Simulation summary

Task: estimate the r²SCAN result for orthorhombic Au$_{2}$Al (Pnma).
Answer: bare conduction-electron plasma energy E$_{p}$ 6.04 eV, lowest of the three principal unscreened plasma energies 4.92 eV, localized surface plasmon resonance quality factor −ε$_{1}$/ε$_{2}$ at 633 nm 0.39, solar absorptance of an opaque sample 31 %, T$_{lum}$ (film thickness 10 nm) 17 % and bandwidth of hyperbolic dispersion 0.00 eV

Q: What does r²SCAN give for trigonal RbSc(SeO$_{4}$)$_{2}$ (P$\bar{3}$)?
A: The in-plane (ab) hole effective mass is 8.0 m0 and the c-axis hole effective mass is 7.5 m0.

Q: What does r2SCAN+rVV10 give for Cs2PdI2Br4 (I4/mmm)?
A: The largest phonon frequency in the Brillouin zone is 259 cm^-1, the highest LO phonon frequency at Γ is 259 cm^-1, the mean vibrational frequency is 90 cm^-1, the first-moment Debye temperature is 173 K, the largest phonon band gap is 60 cm^-1 and the ZPVE is 16.8 meV/atom.

Task: estimate the r2SCAN + spin-orbit coupling result for electrons as charge carriers in tetragonal La$_{2}$ReO$_{5}$ (I4/m) (remark: The undoped crystal's own electrons and holes change the coefficient by 10 μV/K or more up to 10¹⁹ per cm³ at 900 K, and the second set's often at heavier doping and lower temperature too. Those values, of which some even have their sign reversed, hang on the gap, and on giving electrons and holes the same relaxation time. r2SCAN usually makes a gap too narrow. HSE06 gives these bands a gap of 1.98 eV).
Answer: thermopower at 900 K for a doping level of 1e+18 cm⁻³ 41 μV/K, thermopower at 900 K for a doping level of 1e+19 cm⁻³ -536 μV/K, thermopower at 900 K for a doping level of 1e+20 cm⁻³ -392 μV/K and thermopower at 900 K for a doping level of 1e+21 cm⁻³ -193 μV/K

Q: What does r2SCAN+rVV10 give for monoclinic BiTaS$_{4}$ (C2/m)?
A: The DOS at E$_{F}$ with SOC is 0.06 per eV per atom.

Task: estimate the BEEF-vdW result for trigonal Ti$_{3}$Nb$_{2}$Sb (P$\bar{3}$c1) (compare: mixture).
Answer: BEEF-vdW formation energy -0.242 eV atom⁻¹, Bayesian error estimate for the energy of formation (BEEF-vdW) 0.093 eV atom⁻¹, spread in the energy relative to the mixture of competing phases 9 meV/atom and proportion of ensemble members predicting it to be more stable than the competing-phase mixture 84 %

Task: estimate the r²SCAN result for orthorhombic LaGa$_{4}$Al$_{2}$ (Immm).
Answer: abs(C$_{Q}$) for Al 11.0 MHz and Al NQR frequency ν$_{NQR}$ (highest line) 3.24 MHz

Q: What does r²SCAN give for Y2SiO5 (Pnma)?
A: The Y RMS displacement per axis at 298 K is 0.064 angstrom, the Si RMS displacement per axis at 298 K is 0.079 angstrom and the O RMS displacement per axis at 298 K is 0.076 angstrom.

Task: estimate the r2SCAN with HSE06 band edges result for an oxygen monovacancy in rhombohedral YZnPO (R$\bar{3}$m) (remark: further charges may be stable).
Answer: PL FWHM (300 K, electron capture, initial charge +1) 0.34 eV

Q: What does PBEsol give for TlInSn2Bi2 (Pm) (1 + 1 superlattice)?
A: The ρ$_{calc}$ is 9.538 g/cm³, the mean nearest-neighbour (NN) spacing is 3.366 angstrom, the unit-cell parameter a is 5.974 angstrom, the cell length b is 3.375 angstrom, the cell parameter along the c axis is 8.418 angstrom and the lattice parameter β (conventional cell) is 91.07 deg.

Task: estimate the r2SCAN+U result for tetragonal InPuSnCl$_{6}$ (P4$_{2}$nm).
Answer: E$_{form}$ -1.63 eV atom⁻¹

Q: What does r²SCAN give for Ti2Ta4Ge3C3 (C2/c)?
A: The density of states at the Fermi level is 0.51 per eV per atom.